We ran GGA-PBEsol on Ga2AlN3 (P3m1, No. 156) and found that its conventional cell volume is 66.56 Å³, its number of atoms in the cell is 6 and its volume per atom is 11.09 Å³.

We ran AM05 on YSeH (P-6m2, No. 187) and found that its conventional cell volume is 48.61 Å³ and its number of atoms in the cell is 3.

When Ir6Ge2Si (P-6, No. 174) is calculated with HSE, the conventional cell volume (Z = 1) is 129.8 Å³.

We ran LDA on KScIn2I5Cl (P1) and found that its conventional cell volume (Z = 1) is 374.8 Å³.

We ran rev-vdW-DF2 on MgGeO2 (P4mm, No. 99) and found that its conventional cell volume is 173.0 Å³ and its number of formula units Z is 3.

We ran r²SCAN on Ni2Ge (dinickel germanide) (P63/mmc, No. 194) and found that its conventional cell volume is 69.06 Å³ and its number of formula units Z is 2.

When Pt3Pb2Sb (Cmcm) is calculated with r²SCAN, the conventional cell volume is 526.1 Å³, the number of atoms in the cell is 24 and the volume per atom is 21.92 Å³.

We ran PET-OMat-S (machine-learned potential) on chalcopyrite zinc tin phosphide and found that its conventional cell volume is 371.4 Å³ and its number of formula units Z is 4.

When Cd4SSe2Te (C2/m, No. 12) is calculated with GGA-PBEsol, the conventional cell volume is 363.8 Å³, the number of formula units Z is 2 and the volume per atom is 22.74 Å³.

We ran PET-OMAD-S (machine-learned potential) on KLi6PO6 (R-3m) and found that its conventional cell volume (hexagonal axes) is 362.6 Å³ and its number of formula units Z is 3.

We ran r²SCAN on NaNi4Sb12 (Im-3, No. 204) and found that its conventional cell volume is 789.6 Å³, its number of formula units Z is 2 and its volume per atom is 23.22 Å³.

We ran r2SCAN+rVV10 on Nb4Sb3Se4S4 (P-1, No. 2) and found that its conventional cell volume (Z = 2) is 706.8 Å³.

We ran GGA-PBEsol on Ba2AgCu (R3m, No. 160) and found that its conventional cell volume (hexagonal axes, 12 atoms) is 438.2 Å³.

We ran MACE-MPA-0 (machine-learned potential) on La3Bi2S (P-3m1, No. 164) and found that its conventional cell volume (6 atoms) is 196.3 Å³.

We ran r²SCAN on SrPdF6 (R-3, No. 148) and found that its conventional cell volume (hexagonal axes, 24 atoms) is 364.8 Å³ and its volume per atom is 15.20 Å³.

We ran r²SCAN on CaGaC3 (P6/mmm, No. 191) and found that its conventional cell volume is 139.0 Å³, its number of formula units Z is 2 and its volume per atom is 13.90 Å³.